Task: estimate the r2SCAN meta-GGA result for HoCu₂Si₂ in I4/mmm, #139.
Answer: mean atomic volume 15 A^3/atom